{"compound": "Pt9V2Mg", "space_group": "P4/mmm, no. 123", "method": "DFT (r2SCAN)", "plasma frequency [eV]": 3.84, "v_F,rms [×10⁵ m/s]": 3.43, "ρ_0 × λ [×10⁻¹⁶ Ω m²]": 12.7, "smallest principal plasma frequency [eV]": 2.61, "largest intraband plasma frequency [eV]": 4.32, "product of bulk resistivity and mean free path (ρ_0λ) along the optimal axis [×10⁻¹⁶ Ω m²]": 10.3}